Computed values

Q: What does r²SCAN+rVV10 give for Cs2PtC18H18Br6 (P-3m1)?
A: The formation energy is -0.33 eV per atom.

Q: What does r²SCAN+D3(BJ)-ATM give for ScNbO4 (C2/m)?
A: The formation energy is -3.35 eV per atom.

Task: estimate the r2SCAN result for Sn3SbO8 (Immm).
Answer: formation energy -1.70 eV per atom

Q: What does r²SCAN+D3(BJ) give for ZrTi3Te8 (R-3m)?
A: The formation energy is -0.86 eV per atom.

Q: What does r2SCAN give for Ti6Pd7Al16 (Fm-3m)?
A: The formation energy is -0.68 eV per atom.

Q: What does r2SCAN give for TiO2-II (Pbcn)?
A: The formation energy is -3.32 eV per atom.
Experimentally, TiO2 (tetragonal (β)) has a formation enthalpy of -938 kJ/mol, or -3.24 eV/atom (298 K).

Q: What does r2SCAN give for Zr6MoIn (R-3)?
A: The formation energy is -0.07 eV per atom.

Task: estimate the r²SCAN+D3(BJ) result for SnTi2Te6 (P-31m).
Answer: formation energy -0.55 eV per atom